{"formula": "tetragonal Ga₂ZnPdY", "sg": "I4̄m2", "xc": "DFT-r2SCAN", "field gradient Vzz (Zn) [×10²¹ V/m²]": -0.24, "field gradient's asymmetry (Zn)": 0.00, "quadrupole coupling size (Zn) [MHz]": 0.694, "highest NQR line (Zn) [MHz]": 0.208, "field gradient Vzz (Ga) [×10²¹ V/m²]": -2.28, "field gradient's asymmetry (Ga)": 0.80}
{"formula": "rhombohedral Pd₃Co", "sg": "R3̄m", "xc": "DFT-r2SCAN", "field gradient Vzz (Co) [×10²¹ V/m²]": 0.68, "field gradient's asymmetry (Co)": 0.00, "quadrupole coupling size (Co) [MHz]": 6.87, "highest NQR line (Co) [MHz]": 1.47}
{"formula": "rhombohedral NpRh₃Tl₃S₈", "sg": "R3̄m", "xc": "DFT-r2SCAN", "field gradient Vzz (Tl) [×10²¹ V/m²]": -8.98, "field gradient's asymmetry (Tl)": 0.41, "field gradient Vzz (Rh) [×10²¹ V/m²]": -2.89, "field gradient's asymmetry (Rh)": 0.45}
{"formula": "orthorhombic FeBi₃O₆", "sg": "Cmc2₁", "xc": "r2SCAN+U", "field gradient Vzz (Fe) [×10²¹ V/m²]": -8.52, "field gradient's asymmetry (Fe)": 0.62}
{"formula": "monoclinic CuPt₂Rh₃", "sg": "C2/m", "xc": "DFT-r2SCAN", "field gradient Vzz (Cu) [×10²¹ V/m²]": 1.20, "field gradient's asymmetry (Cu)": 0.88, "quadrupole coupling size (Cu) [MHz]": 6.40, "highest NQR line (Cu) [MHz]": 3.59}
{"formula": "orthorhombic SnNa₂Br₅", "sg": "Cmcm", "xc": "r2SCAN+rVV10", "field gradient Vzz (Na) [×10²¹ V/m²]": -0.49, "field gradient's asymmetry (Na)": 0.95, "quadrupole coupling size (Na) [MHz]": 1.23, "highest NQR line (Na) [MHz]": 0.702, "field gradient Vzz (Sn) [×10²¹ V/m²]": 10.8, "field gradient's asymmetry (Sn)": 0.02}
{"formula": "monoclinic Fe₂Sc₂Si₂C", "sg": "C2/m", "xc": "DFT-r2SCAN", "field gradient Vzz (Sc) [×10²¹ V/m²]": 0.78, "field gradient's asymmetry (Sc)": 0.30, "quadrupole coupling size (Sc) [MHz]": 4.14, "highest NQR line (Sc) [MHz]": 0.879, "field gradient Vzz (Fe) [×10²¹ V/m²]": 1.87, "field gradient's asymmetry (Fe)": 0.42}
{"formula": "monoclinic Al₂MgBa₂Sb₄", "sg": "C2/m", "xc": "r2SCAN+rVV10", "field gradient Vzz (Ba) [×10²¹ V/m²]": -1.68, "field gradient's asymmetry (Ba)": 0.07, "quadrupole coupling size (Ba) [MHz]": 9.58, "highest NQR line (Ba) [MHz]": 4.79, "field gradient Vzz (Mg) [×10²¹ V/m²]": 2.28, "field gradient's asymmetry (Mg)": 0.05}
{"formula": "orthorhombic AlIn₂RhSc₃Ge₂", "sg": "Amm2", "xc": "DFT-r2SCAN", "field gradient Vzz (Rh) [×10²¹ V/m²]": -4.38, "field gradient's asymmetry (Rh)": 0.08, "field gradient Vzz (In) [×10²¹ V/m²]": -12.3, "field gradient's asymmetry (In)": 0.59, "quadrupole coupling size (In) [MHz]": 230, "highest NQR line (In) [MHz]": 37.3}
{"formula": "Sr2LaPtO6", "sg": "Fm-3m", "xc": "DFT-r2SCAN", "field gradient Vzz (Sr) [×10²¹ V/m²]": 0.00, "field gradient Vzz (La) [×10²¹ V/m²]": 0.00, "field gradient Vzz (Pt) [×10²¹ V/m²]": 0.00, "field gradient Vzz (O) [×10²¹ V/m²]": 7.72, "field gradient's asymmetry (O)": 0.00, "quadrupole coupling size (O) [MHz]": 4.78}
{"formula": "monoclinic VMgBr₄", "sg": "P2/m", "xc": "r2SCAN+U+rVV10", "field gradient Vzz (Mg) [×10²¹ V/m²]": 0.099, "field gradient's asymmetry (Mg)": 0.33, "quadrupole coupling size (Mg) [MHz]": 0.477, "highest NQR line (Mg) [MHz]": 0.140, "field gradient Vzz (V) [×10²¹ V/m²]": -0.119, "field gradient's asymmetry (V)": 0.84}
{"formula": "orthorhombic ZrDy₂S₅", "sg": "Pnma", "xc": "DFT-r2SCAN", "field gradient Vzz (Zr) [×10²¹ V/m²]": 4.34, "field gradient's asymmetry (Zr)": 0.97, "quadrupole coupling size (Zr) [MHz]": 18.5, "highest NQR line (Zr) [MHz]": 4.91}
{"formula": "monoclinic ScLa₂Tl₃Se₆", "sg": "C2/m", "xc": "r2SCAN+rVV10", "field gradient Vzz (La) [×10²¹ V/m²]": 4.51, "field gradient's asymmetry (La)": 0.27, "quadrupole coupling size (La) [MHz]": 22.5, "highest NQR line (La) [MHz]": 4.78, "field gradient Vzz (Sc) [×10²¹ V/m²]": 0.74, "field gradient's asymmetry (Sc)": 0.24}
{"formula": "hexagonal Sn₂Ti₆S", "sg": "P6̄2m", "xc": "DFT-r2SCAN", "field gradient Vzz (Sn) [×10²¹ V/m²]": 16.5, "field gradient's asymmetry (Sn)": 0.00, "field gradient Vzz (S) [×10²¹ V/m²]": -1.95, "field gradient's asymmetry (S)": 0.00, "quadrupole coupling size (S) [MHz]": 3.27, "highest NQR line (S) [MHz]": 1.64}
{"formula": "cubic SnCr₄Nb", "sg": "F4̄3m", "xc": "DFT-r2SCAN", "field gradient Vzz (Nb) [×10²¹ V/m²]": 0.00, "field gradient Vzz (Cr) [×10²¹ V/m²]": -5.36, "field gradient's asymmetry (Cr)": 0.00, "quadrupole coupling size (Cr) [MHz]": 19.4, "highest NQR line (Cr) [MHz]": 9.72, "field gradient Vzz (Sn) [×10²¹ V/m²]": 0.00}
{"formula": "orthorhombic IrMgLiO₄", "sg": "Imma", "xc": "DFT-r2SCAN", "field gradient Vzz (Li) [×10²¹ V/m²]": 0.028, "quadrupole coupling size (Li) [MHz]": 0.027, "highest NQR line (Li) [MHz]": 0.014, "field gradient Vzz (Mg) [×10²¹ V/m²]": -0.59, "field gradient's asymmetry (Mg)": 0.84}
{"formula": "rhombohedral Sc₃PdNa₃O₈", "sg": "R3̄m", "xc": "DFT-r2SCAN", "field gradient Vzz (Na) [×10²¹ V/m²]": -0.92, "field gradient's asymmetry (Na)": 0.24, "quadrupole coupling size (Na) [MHz]": 2.32, "highest NQR line (Na) [MHz]": 1.17, "field gradient Vzz (Sc) [×10²¹ V/m²]": 3.65, "field gradient's asymmetry (Sc)": 0.06}
{"formula": "hexagonal Zr₅Ge₃", "sg": "P6₃/mcm", "xc": "DFT-r2SCAN", "field gradient Vzz (Ge) [×10²¹ V/m²]": 7.06, "field gradient's asymmetry (Ge)": 0.69, "quadrupole coupling size (Ge) [MHz]": 33.5, "highest NQR line (Ge) [MHz]": 5.35}
{"formula": "monoclinic AgInO₅S", "sg": "C2/c", "xc": "DFT-r2SCAN", "field gradient Vzz (S) [×10²¹ V/m²]": 0.41, "field gradient's asymmetry (S)": 0.84, "quadrupole coupling size (S) [MHz]": 0.689, "highest NQR line (S) [MHz]": 0.383}
{"formula": "rhombohedral CeLiPo₂", "sg": "R3̄m", "xc": "r2SCAN+rVV10", "field gradient Vzz (Li) [×10²¹ V/m²]": 0.005, "field gradient's asymmetry (Li)": 0.01, "quadrupole coupling size (Li) [MHz]": 0.0051, "highest NQR line (Li) [MHz]": 0.0026, "field gradient Vzz (Po) [×10²¹ V/m²]": -0.22, "field gradient's asymmetry (Po)": 0.32}
{"formula": "trigonal Sr₂PoBr₂", "sg": "P3̄m1", "xc": "r2SCAN+rVV10", "field gradient Vzz (Sr) [×10²¹ V/m²]": 1.70, "field gradient's asymmetry (Sr)": 0.00, "quadrupole coupling size (Sr) [MHz]": 12.5, "highest NQR line (Sr) [MHz]": 2.09, "field gradient Vzz (Po) [×10²¹ V/m²]": -6.24, "field gradient's asymmetry (Po)": 0.00}
{"formula": "tetragonal Rh₃ZrMg₂", "sg": "P4/mmm", "xc": "DFT-r2SCAN", "field gradient Vzz (Mg) [×10²¹ V/m²]": -0.01, "field gradient Vzz (Zr) [×10²¹ V/m²]": 1.47, "field gradient's asymmetry (Zr)": 0.00, "quadrupole coupling size (Zr) [MHz]": 6.27, "highest NQR line (Zr) [MHz]": 1.88}
{"formula": "orthorhombic Cs₄H₂BrF", "sg": "Imma", "xc": "r2SCAN+rVV10", "field gradient Vzz (Br) [×10²¹ V/m²]": -0.98, "field gradient's asymmetry (Br)": 0.54, "quadrupole coupling size (Br) [MHz]": 7.29, "highest NQR line (Br) [MHz]": 3.82, "field gradient Vzz (F) [×10²¹ V/m²]": -0.37, "field gradient's asymmetry (F)": 0.83}
{"formula": "monoclinic Pd₄TiHf", "sg": "C2/m", "xc": "DFT-r2SCAN", "field gradient Vzz (Hf) [×10²¹ V/m²]": -6.60, "field gradient's asymmetry (Hf)": 0.43, "quadrupole coupling size (Hf) [MHz]": 538, "highest NQR line (Hf) [MHz]": 113, "field gradient Vzz (Ti) [×10²¹ V/m²]": -1.95, "field gradient's asymmetry (Ti)": 0.37}